At the r²SCAN level, a neutral P vacancy in Y6Zn23P (Fm-3m) (P-rich) shows a defect formation energy of 3.5 eV. At the r²SCAN level, rhombohedral Mn₆MoO₁₂ (R3̄, No. 148) shows a largest atomic moment of 3.28 μB, a magnetisation of 0.00 T and a lead of parallel spins over the best other order of -6 meV per magnetic atom. According to r²SCAN, tetragonal CrFePd₆ (P4/mmm, No. 123) has a field gradient Vzz (Cr) of -0.38 ×10²¹ V/m², a field gradient's asymmetry (Cr) of 0.00, a quadrupole coupling size (Cr) of 1.39 MHz, a highest NQR line (Cr) of 0.696 MHz, a field gradient Vzz (Fe) of -0.82 ×10²¹ V/m² and a field gradient's asymmetry (Fe) of 0.00. According to r²SCAN+rVV10, Rb2AgTaS4 (Fddd) has a net moment of 0.0 μB per atom. At the MACE-MPA-0 (machine-learned potential) level, In5AlP2As4 (R3) shows a shear modulus (Hill average) of 25.63 GPa, a Young's modulus (Hill average) of 67.31 GPa, an elastic constant C11 of 96.38 GPa, an elastic constant C12 of 50.95 GPa, an elastic constant C13 of 32.94 GPa and an elastic constant C33 of 113.7 GPa. According to r²SCAN, triclinic LaO₂ (P1̄, No. 2) has a hole mass (at 21° from [1−10]) of 1.9 m_e, a hole mass (at 11° from c) of 3.3 m_e and a hole mass (at 23° from [110]) of 6.6 m_e. According to r²SCAN+rVV10, monoclinic C₈H₆N₂O (P2₁/c, No. 14) has an electrons per atom (filled shells, N 2p) of 3.3 and a band centre from the valence band top (filled shells, N 2p) of -4.00 eV. At the a dielectric-dependent hybrid with spin–orbit coupling level, KTa0.75Nb0.25O3/KNbO3 on SrTiO3(001) shows a hole barrier from the first layer into the second of -0.140 eV, a calculated first layer's gap of 3.551 eV and a calculated second layer's gap of 2.983 eV. At the r²SCAN level, Ag2BeGeO4 (I-4) shows an energy above hull of 19 meV/atom, a cohesive energy of 4.57 eV/atom and a density of 6.37 g/cm³. At the r²SCAN level, rhombohedral Sc₄Zn₂InGa (R3̄m, No. 166) shows an elastic constant (C11) of 164 GPa, an elastic constant (C12) of 51.0 GPa, an elastic constant (C13) of 29.0 GPa, an elastic constant (C33) of 187 GPa, an elastic constant (C44) of 39.1 GPa and an elastic constant (C14) of -24.8 GPa. According to r²SCAN+rVV10, triclinic C₅H₄BaN₂O₅ (P1̄, No. 2) has an electron density of states mass of 7.2 m_e, an effective density of conduction states at 300 K of 4.9e+20 per cm³, a distance to the next conduction band of 0.17 eV, a hole mass of 18 m_e, a hole density of states mass of 13 m_e and an effective density of valence states at 300 K of 1.2e+21 per cm³. According to r²SCAN+rVV10, monoclinic C₁₄H₁₈Cl₃NO₂S (P2₁, No. 4) has a mean electron mass of 21.00 electron masses. At the r²SCAN level, WC-type ruthenium monoboride shows a resistivity at 300 K (a) of 5.0 μΩ cm and a resistivity at 300 K (c) of 18 μΩ cm. According to r²SCAN, a (101) slab of tetragonal Ca₂ZnSbN (P4/mmm, No. 123) (terminated by half a plane of CaZn over CaSbN) has a surface energy of 0.6 J/m². According to r²SCAN, cubic CaTi₂Al₂₀ (Fd3̄m, No. 227) has a bulk modulus of 90 GPa. At the r²SCAN level, trigonal LaRhIrO₆ (P3̄1c, No. 163) (calculated at 600 K) shows a median free path (heat carriers) of 7.8 nm, a median speed (heat carriers) of 2.2 km/s and a median lifetime (heat carriers) of 4.0 ps. According to r²SCAN+U+rVV10, monoclinic NaTlFeCl₅ (C2/c, No. 15) has an energy above hull of 52 meV/atom, a density of 3.35 g/cm³ and a formation energy with spin-orbit coupling of -1.283 eV/atom. At the PBEsol level, tetragonal Ca₂MgPt₄Ge₃ (P4̄m2, No. 115) ((110) biaxial strain, ε = -2%) shows a density of states within about 0.2 eV of the Fermi level of 0.499 states/eV per atom and a mean in-plane stress, positive in tension of -0.528 GPa. At the PBEsol level, triclinic MgGaAlSeSTe₂ (P1, No. 1) shows a lowest optical phonon at the zone centre (negative if imaginary) of 64.10 cm⁻¹, a mean electronic relative permittivity of 7.114 and a long-wavelength refractive index (mean over directions) of 2.667. At the r²SCAN level, orthorhombic BaMg₂F₇ (Cmmm, No. 65) shows a Curie Weiss temperature of -4.1 K. At the r²SCAN+rVV10 level, Tl4Mg3Cl10 (I4/mmm) shows a volume of 25 Å³ per atom. According to r²SCAN+rVV10, orthorhombic Rb₃SBr (Pnma, No. 62) has a nearest neighbours (Rb–S) of 3.13 Å and a nearest neighbours (Rb–Br) of 3.44 Å. According to r²SCAN+rVV10, orthorhombic LaBiSb (Cmce, No. 64) has a mean interband ε2 from 800 to 2500 nm of 18. At the r²SCAN+D3(BJ) level, triclinic C₂₂H₁₂Se₄ (P1̄, No. 2) (keeping the C₂₂H₁₂S₄ lattice) shows a calculated band gap of 1.5 eV.